First-principles data

CsKBi2O4 (C2, #5) | HSE | calculated energy gap 3.18 eV
TaNb2Au6Pb3 (Cmmm, #65), at the lattice parameters of TaNb2Au6Ga3 | HSE | calculated energy gap 0.00 eV
tetragonal Rb2KInF6 | r²SCAN | calculated energy gap 6.36 eV
C6H6NO6P (P2_1, #4) | HSE | calculated energy gap 3.75 eV
Ca2Ag2Sn (C2/c, #15) | r²SCAN | calculated energy gap 0.00 eV
Rb2Pa2S5 (Cmce, #64) | HSE | calculated energy gap 0.76 eV
Ag2ZnSnSTe3 (Cm, #8), +2% isotropic strain within the (001) plane | PBE0 | calculated energy gap 1.04 eV
AgAl5Te8 (C2, #5) | HSE | calculated energy gap 1.54 eV